DFT results

r2SCAN+rVV10 run on Ca1 Cl6 Mg1 Tl2 (C2/m) finished: field gradient Vzz (Mg) = -0.16 ×10²¹ V/m², field gradient's asymmetry (Mg) = 0.92, quadrupole coupling size (Mg) = 0.770 MHz, highest NQR line (Mg) = 0.206 MHz
r2SCAN run on C1 Fe2 In1 Mn1 (C2/m) finished: field gradient Vzz (Mn) = -9.80 ×10²¹ V/m², field gradient's asymmetry (Mn) = 0.26, quadrupole coupling size (Mn) = 78.2 MHz, highest NQR line (Mn) = 23.2 MHz, field gradient Vzz (Fe) = -8.50 ×10²¹ V/m², field gradient's asymmetry (Fe) = 0.39
r2SCAN run on Al3 Ir2 Pd1 Y3 (P-62m) finished: field gradient Vzz (Y) = -5.32 ×10²¹ V/m², field gradient's asymmetry (Y) = 0.10
r2SCAN run on C1 N2 Zr6 (P-31m) finished: field gradient Vzz (Zr) = -2.60 ×10²¹ V/m², field gradient's asymmetry (Zr) = 0.10, quadrupole coupling size (Zr) = 11.1 MHz, highest NQR line (Zr) = 3.31 MHz, field gradient Vzz (C) = 0.04 ×10²¹ V/m², field gradient Vzz (N) = -0.14 ×10²¹ V/m²